Formula	Symmetry	Theory	Remark	Result
C40 MoSi2	-	r2SCAN	-	volume of the conventional unit cell (Z = 3) 119.7 Å³
Ni4Pd3Co	P4/mmm	EAM (force field)	-	unit cell volume 101.0 Å³; number of formula units Z 1
Ag3SrAs2	C2/m	r2SCAN+rVV10	-	unit cell volume (24 atoms) 506.6 Å³
ordered InSe0.5S0.5	P-6m2	LDA	-	unit cell volume (8 atoms) 213.1 Å³
MgCoO2	P3m1	MACE-MPA-0 (machine-learned potential)	not the ground state	volume of the conventional unit cell (16 atoms) 196.5 Å³; volume per atom 12.28 Å³
NaAg3HfS4	P-43m	r2SCAN	-	unit cell volume (9 atoms) 226.7 Å³
InMn2N	P4/nmm	r2SCAN	-	cell volume V 114.7 Å³; number of formula units Z 2
Y3Mg2TiS8	R-3m	r2SCAN	-	conventional cell volume (hexagonal axes, 42 atoms) 985.7 Å³; volume per atom 23.47 Å³
Al8Co2InCa	Cmmm	PBE	-	cell volume (24 atoms) 438.7 Å³; volume per atom 18.28 Å³
AgIn3As2Se2	P-4m2	r2SCAN	-	unit-cell volume (Z = 1) 226.6 Å³; volume per atom 28.32 Å³
In3AsSe2S	R3m	HSE06+D3	-	cell volume V (hexagonal axes, Z = 3) 539.3 Å³
HfIn2Te4	P-3m1	r2SCAN+rVV10	-	unit cell volume (7 atoms) 235.2 Å³
Na2H4InO4F	P4/nmm	r2SCAN	-	unit cell volume 295.0 Å³; number of formula units Z 2
RhZr3N	Cmcm	r2SCAN	-	unit cell volume 337.0 Å³; number of formula units Z 4
MgVN2	R-3m	PET-OMAD-S (machine-learned potential)	-	volume of the conventional unit cell (hexagonal axes) 108.2 Å³; number of formula units Z 3
Zn3CdS3Te	P3m1	LDA	-	cell volume 176.9 Å³; number of formula units Z 1; volume per atom 22.12 Å³
Nb3Ta3S4O4	Pm	PBE	-	unit cell volume 236.3 Å³; number of formula units Z 1
Mg2SiO4	Fd-3m	r2SCAN0	-	cell volume V 514.1 Å³; number of atoms in the cell 56; volume per atom 9.180 Å³
Ga3AlRu2	C2	PET-OMat-S+D3(BJ) (machine-learned potential)	-	unit cell volume 166.4 Å³; number of formula units Z 2; volume per atom 13.87 Å³
ordered W0.5Mo0.5Te2	P-6m2	LDA	-	unit cell volume (6 atoms) 142.9 Å³
Na5HF4	R-3m	r2SCAN	-	unit cell volume (hexagonal axes) 371.1 Å³; number of formula units Z 3; volume per atom 12.37 Å³
Hg4PbSe2Te3	I-4m2	rev-vdW-DF2	-	cell volume 711.2 Å³; number of atoms in the cell 20
Ga3PAs2	Cm	SevenNet-l3i5 (machine-learned potential)	-	unit cell volume 543.9 Å³; number of formula units Z 4
Al2ScLaO6	P4/mmm	SevenNet-0 (machine-learned potential)	-	cell volume V (Z = 1) 104.0 Å³
MnGe2Se4	C2/m	r2SCAN+U+rVV10	-	volume of the unit cell (Z = 2) 363.6 Å³
AuGdMg2	I4/mmm	PBEsol	-	unit cell volume (8 atoms) 162.5 Å³
Zn3SeS2	Imm2	r2SCAN	-	unit cell volume 247.0 Å³; number of atoms in the cell 12
ScFeLa2O6	P4/mmm	PBEsol	-	conventional cell volume (10 atoms) 120.2 Å³
RuW2Ta2	C2/m	PET-MAD-S 1.6 (machine-learned potential)	-	volume of the conventional unit cell (10 atoms) 161.9 Å³
Pt2PdK2Se4	Fmmm	r2SCAN	-	unit cell volume (Z = 4) 956.5 Å³; volume per atom 26.57 Å³
Sc2Se2S	R-3m	rev-vdW-DF2	-	volume of the unit cell (hexagonal axes) 339.3 Å³; number of formula units Z 3
Rh3Al2	I4/mmm	r2SCAN	-	unit cell volume 134.0 Å³; number of atoms in the cell 10